Simulation summary

r²SCAN gives Y3C2 (R-3c) a reflectance at 450 nm of 34 %, a reflectance at 550 nm of 39 %, a reflectance at 633 nm of 39 % and a reflectance at 650 nm of 39 %.
r2SCAN+rVV10 predicts that Cs4CaSn3Se9 (R3) has a calculated VBM–CBM gap of 2.09 eV.
PBEsol gives BiInAg (110) (F-43m) (12.0 Å film) a work function φ of 4.26 eV.
BEEF-vdW predicts that the point defect O_i^0 in ordered In0.5Ga0.5F3 (P-31c) (48-atom cell, from the pure elements) (remark: doubtful: it includes the strain energy of another functional's geometry) has an E_form of 3.09 eV.
r²SCAN predicts that Mg9In2Bi (P4/mmm) has an ε_1 at 633 nm of -25 and an imaginary relative permittivity (2nk) at 633 nm of 26.
PBEsol+SOC predicts that WScO4 (Cmmm) has an electronic density of states near the Fermi level (within about 0.2 eV) of 0.347 states/eV per atom.
In experiments on unstrained AlAgTe2 (chalcopyrite, I-42d), the band gap is 2.27 eV (direct). LDA predicts that AlAgTe2 (R-3m) (on the lattice of InAlTe2) has a calculated VBM–CBM gap of 0.00 eV.
r2SCAN+U+rVV10 predicts that Mn3Ag2Br8 (R-3m) has a number of electrons in occupied 4d states per Ag atom of 9.9, an occupied Ag 4d band centre relative to the VBM of -2.04 eV, a number of electrons in occupied 3d states per Mn atom of 5.2, an occupied Mn 3d band centre relative to the VBM of -3.52 eV, a number of electrons in occupied 4p states per Br atom of 5.6 and an occupied Br 4p band centre relative to the VBM of -2.49 eV.
r²SCAN predicts that Ce3N4 (I-43d) has a calculated lowest direct bandgap of 1.37 eV.
r²SCAN gives Ru3CoCe2 (R-3m) a magnetic moment of 0.29 μB/atom.
r2SCAN+U gives Li2CrCl4 (C2/m) a rigidity modulus of 15.1 GPa, a tensile modulus of 37.4 GPa, a Poisson's ratio of 0.24, a crystal density of 2.49 g cm⁻³, a bulk modulus of 23.5 GPa and a universal anisotropy factor A_U of 0.41.
r2SCAN shifted to the HSE06 gap gives La6N3S4Cl (Pnma) a calculated absorption onset relative to the band gap of 0.35 eV, a direct absorption onset at α = 10 μm⁻¹ of 3.39 eV, a direct-transition absorption coefficient α(589 nm) of 0.00 per μm and an ideal solar conversion efficiency of a 0.5 micron thick PV cell without phonon-assisted absorption of 13.8 %.